1. In2Al4NP5 in Cm: DFT (r2SCAN) cell volume 484.0 Å³, number of formula units Z 2
2. MgSiO3 in R32: MACE-MPA-0+D3(BJ) (machine-learned potential) cell volume (hexagonal axes, Z = 6) 262.1 Å³
3. AuRbS2 in Pmmm: DFT (r2SCAN) cell volume (Z = 1) 113.0 Å³
4. Al4Ba2Ga3Mg in P-4m2: DFT (r2SCAN) cell volume (10 atoms) 234.7 Å³
5. CoPt in Pm-3m: DFT (PBEsol) cell volume 26.30 Å³, number of atoms in the cell 2
6. ZrAsS in Immm: PET-MAD-S 1.6 (machine-learned potential) cell volume 234.2 Å³, number of atoms in the cell 12, volume per atom 19.52 Å³
7. B1 SeY: DFT (PBEsol) cell volume (Z = 4) 184.3 Å³, volume per atom 23.04 Å³
8. MoNaO6Ta in Cm: r2SCAN+rVV10 cell volume (18 atoms) 239.8 Å³